DFT results

Crystal, Symmetry, Method, Result
InSb4AlN6, P3m1, GGA-PBEsol, cell volume (12 atoms) 204.2 Å³
AlInSc2N4, "C2/m, No. 12", r²SCAN, cell volume 175.9 Å³; number of formula units Z 2; volume per atom 11.00 Å³
Ga9Rh4La11, "Cmmm, No. 65", r²SCAN, cell volume (48 atoms) 1194 Å³; volume per atom 24.88 Å³
PdTiSi4, "R-3m, No. 166", PET-OMat-S (machine-learned potential), cell volume (hexagonal axes) 291.1 Å³; number of formula units Z 3
GaAlP2O8, "C2, No. 5", PBE0, cell volume 364.7 Å³; number of formula units Z 2; volume per atom 15.20 Å³
Al2GaInN4, "Pm, No. 6", GGA-PBEsol, cell volume (8 atoms) 94.96 Å³; volume per atom 11.87 Å³
MgTl2SiTe3Se, Cm, HSE, cell volume 503.4 Å³; number of formula units Z 2
ScAuZnAl, F-43m, GGA-PBEsol, cell volume (Z = 4) 265.5 Å³; volume per atom 16.59 Å³
cubic dilithium sulfide, -, GGA-PBE, cell volume 185.8 Å³; number of formula units Z 4
Ag4C4N4Te3S, "Pm, No. 6", GGA-PBEsol, cell volume 383.7 Å³; number of atoms in the cell 16
BeZnSi2Bi4, I-4, SCAN0, cell volume (16 atoms) 446.4 Å³
WTa2HfC4, "Cm, No. 8", PET-OMat-S (machine-learned potential), cell volume (Z = 2) 180.9 Å³
GaCu2La, "P6_3/mmc, No. 194", r²SCAN, cell volume (Z = 2) 155.9 Å³
Pt8GeSi3, "Pm, No. 6", PET-OMat-S (machine-learned potential), cell volume (12 atoms) 183.3 Å³
SnHfSe4, "Imma, No. 74", PET-OMAD-S (machine-learned potential), cell volume (Z = 4) 615.2 Å³; volume per atom 25.63 Å³
Ta3Hf3N, "Fd-3m, No. 227", r²SCAN, cell volume (Z = 16) 1961 Å³; volume per atom 17.51 Å³